Calculated properties

Rb4LiCuO4 (C2/m) / r2SCAN / formation energy: -1.19 eV/atom
LuNbO4 (lutetium orthoniobate) (I41/amd, tetragonal) / PBEsol (remark: doubtful) / formation energy: -3.12 eV/atom
Ga6AlScO12 (P1, triclinic) / PBE / formation energy: -2.13 eV/atom
MoP (molybdenum monophosphide) (P-6m2, hexagonal) / revPBE / formation energy: -0.66 eV/atom
NiMg2O3 (P3112, trigonal) / r²SCAN+U / formation energy: -2.45 eV/atom
LuCoC (P42/mmc) / r2SCAN / formation energy: -0.39 eV/atom
MoMg3O6 (R3, rhombohedral) / r²SCAN+U / formation energy: -2.62 eV/atom
Ag2NbTa (P4/mmm, tetragonal) / PBEsol / formation energy: 0.28 eV/atom
SnPt2Rb2 (P-3m1, trigonal) / r2SCAN / formation energy: -0.34 eV/atom
Cu2O(SO4) (C2/m) / r2SCAN / formation energy: -1.09 eV/atom [experiment: formation enthalpy -223.8 kcal/mol (single crystal, 298 K)]
UTiO5 (Pbcm) / HSE06+D3 / formation energy: -3.01 eV/atom
FeNiRbF6 (Imma, orthorhombic) / r²SCAN+U / formation energy: -2.65 eV/atom
Fe4Cu3LiO12 (Im-3, cubic) / r²SCAN+U / formation energy: -1.22 eV/atom
SrZnO2 (Pnma) / r2SCAN / formation energy: -2.33 eV/atom
PaCaLiF8 (I-4, tetragonal) / r2SCAN / formation energy: -3.95 eV/atom
TaSrH3 (Pm-3m, cubic) / PBE / formation energy: 0.03 eV/atom
Ni4Fe3Sb4 (I-42m, tetragonal) / r2SCAN / formation energy: -0.09 eV/atom
AlTi2ScC4 (Immm, orthorhombic) / r2SCAN / formation energy: -0.52 eV/atom
NbCaLi3O5 (P1, triclinic) / HSE06 / formation energy: -2.57 eV/atom
K2AlF5 (dipotassium pentafluoroaluminate) (P4/mmm, tetragonal) / r²SCAN+rVV10 / formation energy: -3.55 eV/atom
KTaO2 (R-3m) / r²SCAN+rVV10 / formation energy: -2.34 eV/atom
Ti3YN4 (Pm-3m, cubic) / WC / formation energy: -1.93 eV/atom
AlTl3Ba2 (P3m1, trigonal) / r2SCAN / formation energy: -0.42 eV/atom
TaO5As (P4/n, tetragonal) / r²SCAN+rVV10 / formation energy: -2.25 eV/atom
YLiK2F6 (Fm-3m, cubic) / HSE06 / formation energy: -3.46 eV/atom
OsAg13O6 (Fm-3c, cubic) / r2SCAN / formation energy: -0.33 eV/atom
ZnCSe3 (R-3c, rhombohedral) / PBE+D3(BJ) (remark: doubtful: it includes the strain energy of another functional's geometry) / formation energy: 0.26 eV/atom
jadeite (NaAlSi2O6) (C2/c) / r2SCAN / formation energy: -3.01 eV/atom [experiment: formation enthalpy -3030.9 kJ/mol, or -3.1413 eV/atom (jadeite, 298 K)]
Li4SiO4 (tetralithium orthosilicate) (P42/m, tetragonal) / r2SCAN / formation energy: -2.53 eV/atom [experiment: Li4SiO4 (P21/m): formation enthalpy -556.9 kcal/mol (298 K)]
Cu2LaCs3Te4 (C2/m, monoclinic) / r²SCAN+rVV10 / formation energy: -1.14 eV/atom
CuRbS4 (C2/c, monoclinic) / r2SCAN / formation energy: -0.50 eV/atom
IrLaGe (I41md, tetragonal) / r2SCAN / formation energy: -0.93 eV/atom